Zr₂RhNiCu₂Al₂ (P4̄m2) | DFT-PBEsol | lowest optical phonon at the zone centre (negative if imaginary) 47.03 cm⁻¹
interface between Sn(100) and YTaO₄(1̄11) | r2SCAN+rVV10 (remark: this method failed a lab check: a work of adhesion's change between two substrates) | work of separation 0.41 J/m² | work of adhesion (at most twice the metal's surface energy) 0.41 J/m² | contact angle 108 degrees
SrCaMnGaO5 (C2) | r2SCAN+U | elastic constant (C46) 1.3 GPa
TiZrSnS₆ (Cm) | rVV10 | energy of formation -1.17 eV per atom
BaGaAsO (P6₃mc) | DFT-r2SCAN | largest Pockels coefficient 1.46 pm/V | largest n3r 17.8 pm/V | largest n3r over the permittivity along the field 1.65 pm/V
Rh₄SiB (C2/c) | DFT-r2SCAN | resistivity times mean free path along worst axis 14.3 ×10⁻¹⁶ Ω m²
Sc₄AsSe₂ (Cmcm) | DFT-r2SCAN | width of the hyperbolic range of photon energy 0.00 eV | chroma C* 11 | lightness L* 70.3 | redness a* -3 | yellowness b* 11 | least plasma energy over polarisations 1.98 eV
Tl₂CuNiCl₆ (I4/mmm) | r2SCAN+U shifted to the HSE06 gap | calculated onset above band gap 0.01 eV | onset of direct absorption at 10 per μm 2.10 eV | direct absorption at 589 nm 11 per μm | efficiency of an ideal solar cell 0.5 μm thick by direct absorption 21.6 %
Mg₂Cu₄Ga₃ (Cmce) | DFT-r2SCAN | width of hyperbolic range 0.00 eV | mean interband ε2 from 800 to 2500 nm 49
CaCu₃Ge (Cmcm) | DFT-r2SCAN | unscreened plasma energy of free electrons 4.18 eV | least unscreened plasma energy over polarisations 3.93 eV | lowest plasmon 13.14 eV | plasmonic quality −ε1/ε2 at 633 nm 0.75 | sunlight absorbed by an opaque piece 32 % | daylight through a 10 nm film 33 %
CrB-type VB (Cmcm), electrons | HSE06 with spin–orbit coupling | Seebeck coefficient at 600 K (doping 1e+18 per cm³) -31 μV/K | Seebeck coefficient at 600 K (doping 1e+19 per cm³) -31 μV/K | Seebeck coefficient at 600 K (doping 1e+20 per cm³) -31 μV/K | Seebeck coefficient at 600 K (doping 1e+21 per cm³) -29 μV/K
NiSnTe₄ (P2/m) | r2SCAN+rVV10 | field gradient Vzz (Ni) 1.68 ×10²¹ V/m² | field gradient's asymmetry (Ni) 0.41 | quadrupole coupling size (Ni) 6.59 MHz | highest NQR line (Ni) 3.39 MHz | field gradient Vzz (Sn) -3.28 ×10²¹ V/m² | field gradient's asymmetry (Sn) 0.42
MgFe₂O₄ (Fd3̄m) | r2SCAN+U | net moment 0.00 μB per atom [measured: saturation moment per atom 0.157 μB (spinel, 0 K)]
low-temperature phase MnBi (P6₃/mmc) | DFT-r2SCAN | rms displacement along one axis at 298 K (Mn) 0.108 Å | rms displacement along one axis at 298 K (Bi) 0.103 Å
TlPb4Sb3O13 (R3m) | DFT-r2SCAN | distance to the next valence band 0.00 eV
CsSn (I4₁/acd) | DFT-r2SCAN | distance to the next valence band 0.13 eV